DFT results

[r2SCAN] ScPt2Ga7 (I4/mmm, no. 139): volume of the conventional unit cell (Z = 2) = 345.8 Å³
[r²SCAN+rVV10] In7BSe20 (Cm, no. 8): volume of the unit cell = 1508 Å³, number of atoms in the cell = 56, volume per atom = 26.92 Å³
[r²SCAN+U] Ba2MnF6 (I4/mmm): unit cell volume (18 atoms) = 284.2 Å³, volume per atom = 15.79 Å³
[r2SCAN] LuYO2S (P3m1): unit cell volume (Z = 1) = 79.50 Å³
[PET-OMat-S (machine-learned potential)] AlBNAs (R3m, no. 160): unit cell volume (hexagonal axes, Z = 3) = 152.2 Å³
[r2SCAN] MoPt2 (I4/mmm, no. 139): volume of the unit cell (Z = 2) = 93.10 Å³
[r2SCAN] Ta2BeSi (P21/m, no. 11): unit-cell volume (8 atoms) = 111.3 Å³
[MACE-MPA-0 (machine-learned potential)] Fe4NiPd3B8 (Cm): unit cell volume = 285.7 Å³, number of formula units Z = 2, volume per atom = 8.927 Å³
[Stillinger-Weber (force field)] wurtzite gallium nitride: cell volume (Z = 2) = 45.93 Å³
[r²SCAN+U] copper stannate (CuSnO3) (P63/mmc, no. 194): conventional cell volume (Z = 2) = 112.8 Å³, volume per atom = 11.28 Å³
[r²SCAN+rVV10] TiNiPt3 (Cm): unit cell volume = 141.9 Å³, number of formula units Z = 2
[PBEsol] Au3Zn (Pm-3m): cell volume V = 65.03 Å³, number of atoms in the cell = 4
[r2SCAN] PbZnSeTe (P2/m, no. 10): unit cell volume = 211.3 Å³, number of formula units Z = 2
[PBEsol] Mg3SnSe2Te2 (Pmmm, no. 47): unit cell volume = 198.3 Å³, number of atoms in the cell = 8, volume per atom = 24.79 Å³
[r2SCAN] Ca2Nb5O9 (P4/mmm, no. 123): unit cell volume (Z = 1) = 203.2 Å³
[r²SCAN+D4] Y3N2F2 (R-3m, no. 166): unit cell volume (hexagonal axes) = 295.3 Å³, number of formula units Z = 3, volume per atom = 14.06 Å³
[r2SCAN] SrTiRh (P4/nmm, no. 129): cell volume (6 atoms) = 158.5 Å³
[r²SCANh] Ti2VO4 (C2/c, no. 15): volume of the unit cell = 309.7 Å³, number of atoms in the cell = 28, volume per atom = 11.06 Å³
[r²SCAN+rVV10] potassium chromate (K2CrO4) (Pnma, no. 62): volume of the conventional unit cell (28 atoms) = 448.0 Å³, volume per atom = 16.00 Å³
[r²SCAN+rVV10] PtGe5As2 (P-1, no. 2): volume of the unit cell (Z = 2) = 322.4 Å³
[PBEsol] HfZrVN3 (I4mm, no. 107): volume of the unit cell = 129.3 Å³, number of atoms in the cell = 12, volume per atom = 10.78 Å³
[r2SCAN] Mg3STe2 (Imm2, no. 44): cell volume = 354.2 Å³, number of formula units Z = 2
[PBEsol] TiNiGe half-Heusler: cell volume (Z = 4) = 174.8 Å³
[r2SCAN] ZrGa (I41/amd, no. 141): cell volume (16 atoms) = 373.9 Å³
[r²SCAN+rVV10] Al3NP2 (P3m1, no. 156): conventional cell volume = 100.6 Å³, number of formula units Z = 1, volume per atom = 16.76 Å³
[r2SCAN] Tm3Al5O12 (Ia-3d): conventional cell volume = 1683 Å³, number of atoms in the cell = 160
[HSE06] ZrIn6 (Fm-3m, no. 225): volume of the conventional unit cell (Z = 4) = 700.9 Å³
[vdW-DF-cx] Cs3AuC4N4 (R3c, no. 161): unit-cell volume (hexagonal axes, Z = 6) = 1694 Å³
[r2SCAN] B2 LiMg (Pm-3m, no. 221): volume of the conventional unit cell = 40.38 Å³, number of formula units Z = 1
[SevenNet-0 (machine-learned potential)] Nb6V5Ni (Immm, no. 71): cell volume = 374.8 Å³, number of formula units Z = 2
[r2SCAN] NaLaAuP (F-43m): volume of the unit cell = 370.5 Å³, number of formula units Z = 4
[r²SCAN+rVV10] BiMoBO6 (P21): cell volume V (Z = 2) = 226.8 Å³